With DFT-r2SCAN, we obtain for Ir₂Ti₃Zn₂ (space group Cmmm) an E_f of -0.57 eV per atom.
With DFT-r2SCAN, we obtain for Ir₆La₁₂Rh (space group R3̄) a density of electronic states at ε_F of 0.64 per eV per atom.